Calculations on tetragonal BaZn2Al2 in No. 139 with r²SCAN yield a √⟨u²⟩ per Cartesian component for Ba at 0 K of 0.038 Å, a √⟨u²⟩ per Cartesian component for Zn at 0 K of 0.050 Å and a √⟨u²⟩ per Cartesian component for Al at 0 K of 0.060 Å.

With GGA-PBEsol, we obtain for a neutral Zn vacancy (8-fold site) in Ca2Zn3Ga4Al in P-4m2 (30-atom cell, from the pure elements) a ΔEf of 1.35 eV.

With GGA-PBEsol, we obtain for rhombohedral Ba3Lu4O9 in No. 146 (+2.25% shear strain between [1-100] and [0001]) (remark: without LO-TO splitting) a highest optical phonon frequency at Γ of 671 cm-1.

Calculations on LuSF in R-3m with r²SCAN yield a modulus of rigidity (G) of 43.6 GPa, a Young's modulus of 113 GPa, a Poisson's ratio σ of 0.29, a crystallographic density Dx of 6.84 g/cc, a bulk modulus B of 90.3 GPa and an elastic anisotropy index Aᵁ of 1.0. When LuSF (hexagonal β, P63/mmc) is measured, the density is 6.73 g/cm³ (X-ray density).

Calculations on BaPtCl4 in I-4m2 with HSE yield a calculated minimum vertical gap between the valence and conduction bands of 3.51 eV, a bandgap calculated with spin–orbit coupling (SOC) of 3.27 eV and a calculated min. direct gap (incl. SOC) of 3.34 eV.

Calculations on a W vacancy in hexagonal W3MoS8 in No. 187 (site 1a at 0 0 0) with r2SCAN+rVV10 with HSE06 band edges yield an unpaired-spin count for q = 0 of 0.00, an unpaired-spin count for q = -1 of 1 and an unpaired-spin count for q = -2 of 0.00.

With r2SCAN+rVV10, we obtain for orthorhombic Cd2OS in No. 33 an atomic volume of 20.0 Å³/atom.

With GGA-PBEsol, we obtain for tetragonal Ba2MnO4 in No. 139 a net magnetization of 0.00 μB per atom.

Calculations on triclinic C15H14O5 in No. 2 with r2SCAN+rVV10 yield an E_above_hull of 236 meV/atom, a cohesive energy (E_coh) of 5.06 eV atom⁻¹ and a crystallographic density Dx of 1.48 g/cc.

Calculations on the (010) surface of V2Se9 in C2/c (ending in 3 Se over 2 Se) with r2SCAN+rVV10 yield an outward displacement of the outermost Se atoms relative to the slab centre of 0.01 Å.

With vdW-DF-cx, we obtain for rhombohedral SrGa2Br6 in No. 146 a net magnetization of 0.00 μB per atom.

Calculations on triclinic C24H30N6O6S2 in No. 2 with r2SCAN+rVV10 yield a number of 2p electrons per nitrogen atom in filled states of 4.2, a centroid of the occupied N 2p PDOS (E_VBM = 0) of -5.93 eV, a number of 3p electrons per sulfur atom in filled states of 1.4 and a centroid of the occupied S 3p PDOS (E_VBM = 0) of -7.24 eV.